formula & space group & case & theory & result \\
\hline
Au2InPa2 & P4/mbm, no. 127 & - & DFT (r2SCAN) & shear elastic modulus 27 GPa; tensile modulus 74 GPa \\
KLi2Be3P3 & P-31m & - & r2SCAN+rVV10 & shear elastic modulus 40.3 GPa; tensile modulus 97.1 GPa \\
Os3ReY2 & P6_3/mmc, no. 194 & - & DFT (PBE) & shear elastic modulus 46.4 GPa \\
C3Cr2Ho2 & C2/m, no. 12 & - & DFT (PBE) & shear elastic modulus 69.8 GPa; tensile modulus 183 GPa \\
MoOs2Zn & Fm-3m, no. 225 & NSP calculation & DFT (PBE) & shear elastic modulus 104 GPa; tensile modulus 278 GPa \\
ZrWFe & Cmcm & - & DFT (PBE) & shear elastic modulus 62 GPa; tensile modulus 167 GPa \\
Be3Co2Lu & P6/mmm, no. 191 & - & DFT (r2SCAN) & shear elastic modulus 28 GPa; tensile modulus 78 GPa \\
ReAuP4 & C2/m & no spin & DFT (r2SCAN) & shear elastic modulus 82.8 GPa; tensile modulus 208 GPa \\
KNa5O3 & P2_1/m, no. 11 & - & DFT (PBE) & shear elastic modulus 22 GPa; tensile modulus 55 GPa \\
sodium orthoantimonate & P2/c, no. 13 & - & DFT (r2SCAN) & shear elastic modulus 51 GPa; tensile modulus 127 GPa \\
Sb4Te3Se3 & R3m & - & r2SCAN+rVV10 & shear elastic modulus 20 GPa; tensile modulus 51 GPa \\
LiRhTe4 & P2_1/c, no. 14 & - & DFT (r2SCAN) & shear elastic modulus 35.1 GPa; tensile modulus 86 GPa \\